Simulation summary

ZrIrCu in No. 63
functional: DFT (PBEsol)
remark: without LO-TO splitting
highest zone-center phonon: 237 cm⁻¹

Cs2PtCl2Br2 in No. 25, -3% (001) biaxial strain
functional: PET-OMAD-S (machine-learned potential)
remark: without LO-TO splitting
highest zone-center phonon: 315 cm⁻¹

AgCr4NiS8 in No. 216
functional: r2SCAN meta-GGA
remark: doubtful; without LO-TO splitting
highest zone-center phonon: 405 cm⁻¹

Gd4Zr3O12 in No. 2
functional: r2SCAN meta-GGA
remark: without LO-TO splitting
highest zone-center phonon: 708 cm⁻¹

Li5InO4 in No. 10
functional: SevenNet-l3i5 (machine-learned potential)
remark: without LO-TO splitting
highest zone-center phonon: 599 cm⁻¹

TaNb2VN4 in No. 25, at a pressure of 6 GPa
functional: DFT (PBEsol)
remark: without LO-TO splitting
highest zone-center phonon: 679 cm⁻¹

LuNbO4 in No. 12
functional: r2SCAN meta-GGA
remark: without LO-TO splitting
highest zone-center phonon: 859 cm⁻¹

SrZn5 in No. 191
functional: PET-OMat-S (machine-learned potential)
remark: without LO-TO splitting
highest zone-center phonon: 193 cm⁻¹

GaAlAs2 in No. 10
functional: r2SCAN meta-GGA
remark: without LO-TO splitting
highest zone-center phonon: 404 cm⁻¹

BaPdGa in P-6m2
functional: HISS
remark: without LO-TO splitting
highest zone-center phonon: 168 cm⁻¹

Cs2PaF7 in No. 15
functional: r2SCAN meta-GGA
remark: without LO-TO splitting
highest zone-center phonon: 539 cm⁻¹

In2Ge2O7 in No. 96
functional: DFT (PBEsol)
remark: without LO-TO splitting
highest zone-center phonon: 876 cm⁻¹

WPdPt in No. 63, same cell size and shape as WPdNi
functional: PET-OMat-S (machine-learned potential)
remark: without LO-TO splitting
highest zone-center phonon: 289 cm⁻¹

D022 TiAl3 in I4/mmm
functional: DFT (PBEsol)
remark: without LO-TO splitting
highest zone-center phonon: 349 cm⁻¹

RbClO3 in No. 160
functional: r2SCAN meta-GGA
remark: without LO-TO splitting
highest zone-center phonon: 945 cm⁻¹

Ba2CaGa2As4 in No. 12
functional: r²SCAN+rVV10
remark: without LO-TO splitting
highest zone-center phonon: 259 cm⁻¹

HfGeSe4 in I41/a, +2.4% uniaxial strain along [100]
functional: SevenNet-0 (machine-learned potential)
remark: without LO-TO splitting
highest zone-center phonon: 203 cm⁻¹

MgCdS2 in No. 33
functional: r2SCAN meta-GGA
remark: without LO-TO splitting
highest zone-center phonon: 351 cm⁻¹

YInS2 in No. 160
functional: r²SCAN+rVV10
remark: without LO-TO splitting
highest zone-center phonon: 273 cm⁻¹

Cs2PtH4 in No. 136
functional: r2SCAN meta-GGA
remark: without LO-TO splitting
highest zone-center phonon: 2069 cm⁻¹

Mg2Sc2Cu in No. 139
functional: HSE06 hybrid DFT
remark: without LO-TO splitting
highest zone-center phonon: 269 cm⁻¹

Cu2HgSiTe3S in No. 8
functional: r²SCAN+rVV10
remark: without LO-TO splitting
highest zone-center phonon: 453 cm⁻¹

Hf8V in I4/mmm
functional: PET-OMat-S (machine-learned potential)
remark: without LO-TO splitting
highest zone-center phonon: 165 cm⁻¹

Ag3Hf2F14 in No. 2
functional: r2SCAN meta-GGA
remark: without LO-TO splitting
highest zone-center phonon: 622 cm⁻¹

ZrTaNbSb in No. 139
functional: SevenNet-l3i5 (machine-learned potential)
remark: without LO-TO splitting
highest zone-center phonon: 175 cm⁻¹

WPd3 in No. 139
functional: r2SCAN meta-GGA
remark: without LO-TO splitting
highest zone-center phonon: 227 cm⁻¹

Ag7P in Fm-3m
functional: PET-MAD-S 1.6 (machine-learned potential)
remark: without LO-TO splitting
highest zone-center phonon: 176 cm⁻¹

ZrBiSe in No. 71
functional: r2SCAN meta-GGA
remark: without LO-TO splitting
highest zone-center phonon: 220 cm⁻¹

TiPtNiZn in No. 119
functional: HSE06 hybrid DFT
remark: without LO-TO splitting
highest zone-center phonon: 278 cm⁻¹

defect chalcopyrite ZnGa2S4
functional: r2SCAN meta-GGA
remark: without LO-TO splitting
highest zone-center phonon: 366 cm⁻¹

Sr2Au in Fm-3m
functional: DFT (PBEsol)
remark: without LO-TO splitting
highest zone-center phonon: 124 cm⁻¹

CaNiF6 in R-3
functional: r²SCAN+U
remark: without LO-TO splitting
highest zone-center phonon: 644 cm⁻¹